Calculated properties

- Cu2SiSe3 in Cc: AMSET without the carriers' screening of phonons (r2SCAN's bands fitted to HSE06's, with spin-orbit coupling) Seebeck coefficient calculated with AMSET at 900 K and an electron concentration of 10¹⁹ cm⁻³ -242 uV/K, polar optical phonon scattering rate of electrons in the pure crystal at 900 K 41.4 per ps, Fröhlich scattering fraction for electrons in the impurity-free crystal at 900 K 80 %, AMSET n-type conductivity at 900 K for n = 10¹⁹ cm⁻³ 118 S/cm